Computed values

When rhombohedral Nb6Ni6Zn in R-3m is calculated with DFT-r2SCAN, the cell volume (hexagonal axes) is 542.1 Å³ and the number of formula units Z is 3.
When orthorhombic SrAlO(BO3) in P212121 is calculated with DFT-r2SCAN, the cell volume is 318.4 Å³ and the number of atoms in the cell is 28.
We ran DFT-r2SCAN on cubic Cs2KAlCl6 in Fm-3m and found that its cell volume is 1202 Å³, its number of formula units Z is 4 and its volume per atom is 30.06 Å³.
When tetragonal La2Cr2O3Te2 in I4/mmm is calculated with DFT-PBEsol (remark: not the ground state), the cell volume is 328.1 Å³, the number of formula units Z is 2 and the volume per atom is 18.23 Å³.
We ran DFT-r2SCAN on cubic rubidium trichloromanganate and found that its cell volume (Z = 1) is 127.4 Å³.
We ran r2SCAN+rVV10 on C18F16 in P-1 and found that its cell volume is 402.2 Å³ and its number of atoms in the cell is 34.
We ran rVV10 on GeBiTe3 in P21/m and found that its cell volume (10 atoms) is 327.5 Å³.
We ran DFT-PBEsol on AlB2-type tantalum diboride in P6/mmm and found that its cell volume (3 atoms) is 27.08 Å³.
We ran MACE-MPA-0 (machine-learned potential) on rhombohedral PbSnSTe in R3m and found that its cell volume (hexagonal axes) is 366.9 Å³ and its number of atoms in the cell is 12.
We ran RPBE on monoclinic AlVTe2O8 in P21/c (remark: it relaxed far from the starting structure) and found that its cell volume (Z = 4) is 794.9 Å³.
We ran r2SCAN+rVV10 on CdHg4S5 in I-4m2 and found that its cell volume is 513.3 Å³, its number of atoms in the cell is 20 and its volume per atom is 25.67 Å³.
We ran PET-MAD-S 1.6 (machine-learned potential) on VGe2 in Pnma and found that its cell volume is 180.6 Å³ and its number of formula units Z is 4.